Computed values

Formula  Symmetry  Method  Remark  Result
Fe3CrMo2O12  P-1  r2SCAN+U  -  cell volume V 422.3 Å³; number of atoms in the cell 36
In₆Hf₄ZnMg  C2/m  SevenNet-0 (machine-learned potential)  -  conventional cell volume (24 atoms) 512.1 Å³; volume per atom 21.34 Å³
ReBiO₅  P1̄  r2SCAN+rVV10  -  unit-cell volume 226.1 Å³; number of atoms in the cell 14
Ta2VCr3  P63/mmc  r²SCAN  -  cell volume V 168.0 Å³; number of formula units Z 2
Cs₂TeBr₃Cl₃  Fmm2  PET-OMAD-S (machine-learned potential)  -  cell volume V 1219 Å³; number of formula units Z 4; volume per atom 33.87 Å³
Al2PCl  Pmn21  SevenNet-0+D3(BJ) (machine-learned potential)  -  volume of the unit cell (Z = 2) 188.7 Å³
AuCuIn₂  Amm2  PET-MAD-S 1.6 (machine-learned potential)  doubtful: it relaxed to a cell whose proportions differ from the given one's by over 8%  volume of the unit cell 155.5 Å³; number of atoms in the cell 8
In₄Sc₂O₉  P3̄c1  r²SCAN  -  unit cell volume (30 atoms) 372.3 Å³; volume per atom 12.41 Å³
TcMnN  P6₃mc  r²SCAN  -  conventional cell volume (6 atoms) 65.88 Å³; volume per atom 10.98 Å³
TaCuO₃  C2/m  MACE-MPA-0 (machine-learned potential)  -  volume of the unit cell (40 atoms) 583.4 Å³
NiIrSi₄  P4/mmm  GGA-PBE  -  cell volume V (6 atoms) 87.21 Å³; volume per atom 14.53 Å³
Hf₂SrBaO₆  P4/mmm  GGA-PBE  -  volume of the unit cell (10 atoms) 144.7 Å³; volume per atom 14.47 Å³
ZnBeCaTe₃  P3m1  HSE  -  cell volume V 184.5 Å³; number of formula units Z 1; volume per atom 30.76 Å³
ZrHfSb  I4/mmm  r²SCAN  -  unit cell volume 267.7 Å³; number of formula units Z 4
alarsite (AlAsO₄)  -  GGA-PBE  -  volume of the conventional unit cell 262.4 Å³; number of atoms in the cell 18
RuCd2  I4/mcm  GAM  -  volume of the conventional unit cell 243.6 Å³; number of formula units Z 4
Ag₂RbCl₃  Immm  r2SCAN+rVV10  -  unit cell volume 308.9 Å³; number of atoms in the cell 12
InSc₃N₄  P4/mmm  r²SCAN  -  unit cell volume 93.70 Å³; number of formula units Z 1
C₅H₅N₃O  P1̄  rVV10  -  volume of the unit cell (Z = 2) 261.5 Å³
Nb₂CaBaO₆  P4mm  GGA-PBE  -  unit cell volume 136.5 Å³; number of atoms in the cell 10
CoLaGe₃  I4mm  vdW-DF2  -  unit cell volume 210.7 Å³; number of atoms in the cell 10
ZnMnCr₂F₈  C2/m  GGA-PBEsol  not the ground state  unit cell volume 301.2 Å³; number of formula units Z 2
Mg2CdZnSe4  Cm  SevenNet-0 (machine-learned potential)  -  cell volume V 429.4 Å³; number of formula units Z 2; volume per atom 26.84 Å³
W₂Ba₃O₉  R3̄m  r²SCAN  -  cell volume (hexagonal axes) 596.8 Å³; number of atoms in the cell 42; volume per atom 14.21 Å³